Computed values

r2SCAN+SOC run on ThZn4 [I4/mmm] finished: cell volume = 184.5 Å³, number of formula units Z = 2, volume per atom = 18.45 Å³
r²SCAN run on tetragonal Sc8TeO3 [I4mm] finished: conventional cell volume (Z = 2) = 464.3 Å³
EAM (force field) run on CuAg4Au3Al [Cm] finished: unit cell volume = 293.6 Å³, number of atoms in the cell = 18, volume per atom = 16.31 Å³
r²SCAN run on monoclinic Cu3Cd2Zn2Al3Te8Se2 [C2] finished: cell volume V (Z = 2) = 1113 Å³, volume per atom = 27.83 Å³
PET-MAD-S 1.6 (machine-learned potential) run on tetragonal Ag5FBr4 [I4/mmm] finished: unit cell volume (20 atoms) = 476.5 Å³
GGA-PBEsol run on B2AlN3 [I-4m2] finished: volume of the unit cell (12 atoms) = 87.42 Å³, volume per atom = 7.285 Å³
GFN1-xTB (tight binding) run on Al4PAs2Sb [I-4] finished: cell volume V = 357.3 Å³, number of formula units Z = 2
r2SCAN+rVV10 run on monoclinic C19H15N3OS [P21] finished: unit cell volume (78 atoms) = 793.3 Å³, volume per atom = 10.17 Å³
r²SCAN run on orthorhombic Al3PAs2 [Cmc21] finished: unit cell volume = 529.7 Å³, number of atoms in the cell = 24
r²SCAN run on CsBeVS3 [P21/m] finished: conventional cell volume (Z = 4) = 553.0 Å³
GFN1-xTB (tight binding) run on trigonal Ge5Sn7 [P3m1] finished: unit cell volume = 355.6 Å³, number of atoms in the cell = 12
r²SCAN run on orthorhombic Au6AlSi [Pmn21] finished: conventional cell volume = 282.7 Å³, number of atoms in the cell = 16
r²SCAN run on tetragonal Sc2RuTl [P4/mmm] finished: cell volume = 78.68 Å³, number of formula units Z = 1
Stillinger-Weber (force field) run on monoclinic ZnHgTe2 [Cm] finished: volume of the conventional unit cell = 494.2 Å³, number of formula units Z = 4
HSE run on tetragonal EuCu4P3 [P4/mmm] finished: cell volume V = 122.5 Å³, number of formula units Z = 1
GFN1-xTB (tight binding) run on orthorhombic InAl5P6 [C222] finished: conventional cell volume (24 atoms) = 535.1 Å³, volume per atom = 22.29 Å³
r²SCAN run on PrNiSn2 [Cmcm] finished: cell volume V = 368.5 Å³, number of formula units Z = 4
r2SCAN+rVV10 run on orthorhombic LISe [Pna21] finished: cell volume (16 atoms) = 414.9 Å³, volume per atom = 25.93 Å³
r²SCAN run on tetragonal CaMg2CdTe2Se2 [I4/mmm] finished: unit-cell volume (Z = 2) = 410.3 Å³
r²SCAN run on hexagonal manganese silicon nitride [P63/mmc] (remark: not the ground state) finished: volume of the conventional unit cell (8 atoms) = 80.58 Å³
BEEF-vdW run on orthorhombic Cs2ZnGe3Te8 [P212121] finished: unit cell volume = 2288 Å³, number of atoms in the cell = 56
r²SCAN run on Ag2InGaS4 [I-42m] finished: volume of the unit cell = 366.9 Å³, number of formula units Z = 2
PET-OMat-S (machine-learned potential) run on tetragonal PtFe6Ni7 [P4/mmm] finished: volume of the unit cell = 162.4 Å³, number of formula units Z = 1
r²SCAN run on MgPd2Be [P4/mmm] finished: volume of the unit cell = 53.84 Å³, number of atoms in the cell = 4, volume per atom = 13.46 Å³